DFT results

| compound | symmetry | system | functional | remark | result |
|---|---|---|---|---|---|
| ordered MgGeAs₁.₅P₀.₅ | C2, no. 5 | valence-band holes | r²SCAN + SOC | - | peak thermoelectric power factor per relaxation time at 300 K 9.8 ×10¹⁰ W/(m K² s); peak thermoelectric power factor per relaxation time at 600 K 32 ×10¹⁰ W/(m K² s); peak thermoelectric power factor per relaxation time at 900 K 54 ×10¹⁰ W/(m K² s) |
| BaCa2Br6 | P-31m | +1.2% uniaxial strain along [0001] | r²SCAN | - | lowest optical phonon frequency at Γ (imaginary shown as negative) 26.44 1/cm |
| Be2Si2As3P | C2 | Be on Si's site, in the growth that favours it most | r²SCAN with HSE06 band edges | further charges may be stable | formation energy (charge 0, Fermi level at VBM) 1.95 eV; formation energy (charge -1, Fermi level at VBM) 1.99 eV; formation energy (charge -2, Fermi level at VBM) 2.18 eV |
| IrTe₂ | C2/m, no. 12 | - | r²SCAN | - | DOS(E_F) (with SOC) 0.18 per eV per atom |
| Ba2LaRuO6 | C2/m | - | r²SCAN | - | r.m.s. amplitude of vibration of barium parallel to the a axis at 298 K 0.098 Å; rms displacement of Ba along the b axis at 298 K 0.103 Å; rms thermal displacement of Ba atoms parallel to c at 298 K 0.096 Å; r.m.s. amplitude of vibration of lanthanum parallel to the a axis at 298 K 0.072 Å; rms displacement of La along the b axis at 298 K 0.070 Å; rms thermal displacement of La atoms parallel to c at 298 K 0.068 Å |
| Ti2Au2C | P-3m1 | (0001) surface, slab: large | the study of adsorption in BEEF-vdW (on RPBE's structures) | - | BEEF-vdW ensemble uncertainty in the F adsorption energy 0.21 eV |
| Pt2ZrGa | P63/mmc | - | r²SCAN | - | imaginary dielectric function ε_2 (interband only) at 0.5 eV 29; imaginary dielectric function ε_2 (interband only) at 0.75 eV 13; imaginary dielectric function ε_2 (interband only) at 1 eV 8.7; imaginary dielectric function ε_2 (interband only) at 1.25 eV 18; imaginary dielectric function ε_2 (interband only) at 1.5 eV 15; imaginary dielectric function ε_2 (interband only) at 2 eV 9.8 |
| Ag3TaTe2Se2 | Cmm2 | electrons | HSE06 + SOC | - | thermoelectric power (TEP) at 600 K with doping of 1e+18 per cubic centimetre -683 μV/K; thermoelectric power (TEP) at 600 K with doping of 1e+19 per cubic centimetre -485 μV/K; thermoelectric power (TEP) at 600 K with doping of 1e+20 per cubic centimetre -290 μV/K; thermoelectric power (TEP) at 600 K with doping of 1e+21 per cubic centimetre -106 μV/K |
| Nb₅W₂ | R3̄m, no. 166 | cell parameters taken from Ta₂Nb₅ | r²SCAN | - | lowest optical phonon frequency at Γ (imaginary shown as negative) 120.9 1/cm |
| CaRh₂ | P6₃/mmc, no. 194 | - | r²SCAN | - | spectral reflectance R(λ) at 450 nm 59 %; spectral reflectance R(λ) at 550 nm 59 %; spectral reflectance R(λ) at 633 nm 60 %; spectral reflectance R(λ) at 650 nm 61 % |
| InₓAl₁₋ₓAs (x = 0.8125)/AlₓGa₁₋ₓSb (x = 0.5) heterojunction on a (110) GaSb substrate | - | - | HSE06 + SOC | - | conduction band offset E_c(Al₀.₅Ga₀.₅Sb) − E_c(In₀.₈₁₂₅Al₀.₁₈₇₅As) 1.155 eV; valence band offset E_v(In₀.₈₁₂₅Al₀.₁₈₇₅As) − E_v(Al₀.₅Ga₀.₅Sb) -0.482 eV; calculated band gap of In₀.₈₁₂₅Al₀.₁₈₇₅As 0.479 eV; calculated band gap of Al₀.₅Ga₀.₅Sb 1.152 eV |
| BeCd₅S₄Se₂ | Cm, no. 8 | - | r²SCAN | - | ΔH_f -0.8 eV per atom |
| Cs₂GaLi₃O₄ | Ibam, no. 72 | 300 K | r²SCAN | - | median v_g of heat-carrying phonons along the direction of lowest κ 1.4 km/s; median heat-carrier lifetime in the least thermally conductive direction 3.4 ps |
| NaRaRhF6 | P312 | - | r²SCAN shifted to the HSE06 gap | - | static refractive index n(0) 1.51; electronic contribution to the dielectric constant 2.29; refractive index at 589 nm 1.53; zero-frequency electronic birefringence Δn(0) 0.006; birefringence at 589 nm 0.007; Abbe's number 60 |
| HINa₂ | P4/mmm, no. 123 | - | SCAN | - | direction-averaged hole mass m_h (harmonic mean) 1.373 mₑ; median energy of optical transitions 7.166 eV |
| Li₄O₈Zr₃ | C2/m, no. 12 | - | HSE06 | - | calculated smallest direct gap 4.89 eV; calculated energy gap including spin-orbit interaction 4.66 eV |
| C₅Co₃La₄ | C2/m, no. 12 | - | r²SCAN | - | lanthanum 5d density of states at the Fermi energy per eV per lanthanum atom 0.55; lanthanum 4f density of states at the Fermi energy per eV per lanthanum atom 0.069; cobalt 3d density of states at the Fermi energy per eV per cobalt atom 0.68; carbon 2p density of states at the Fermi energy per eV per carbon atom 0.16 |
| AlₓGa₁₋ₓN (x = 0.1875)/In₀.₁₈₇₅Al₀.₅₆₂₅Ga₀.₂₅N heterojunction on a (0001) GaN substrate | - | - | HSE06 + SOC | this method failed a lab check: barrier for holes | valence band offset E_v(Al₀.₁₈₇₅Ga₀.₈₁₂₅N) − E_v(In₀.₁₈₇₅Al₀.₅₆₂₅Ga₀.₂₅N) 0.045 eV |
| Ti₂Zr | Cmcm, no. 63 | - | r²SCAN | - | mean atomic volume 19 A^3/atom |
| MnO₆SbSr | P312, no. 149 | 600 K | r²SCAN+U | - | frequency at which the normalised accumulated lattice thermal conductivity reaches 50% 62 1/cm; frequency at which the normalised accumulated lattice thermal conductivity reaches 90% 158 1/cm |
| HfTiPd4 | C2/m | - | r²SCAN | - | DOS(E_F) (with SOC) 0.50 per eV per atom |
| CNb₂Sn MAX phase | P6₃/mmc, no. 194 | - | PBEsol + SOC | - | phonon energy at which the cumulative resistivity at 77 K reaches 50% of its total 17 meV |
| C10H8N8Pt | C2/c | - | r²SCAN+rVV10 | - | hull distance 316 meV/atom; energy of cohesion 5.05 eV per atom; ρ_calc 2.54 g/cm3; formation enthalpy with spin-orbit coupling 0.147 eV per atom |
| Na3AuTe2 | I4132 | - | r²SCAN | - | mean atomic volume 30 A^3/atom |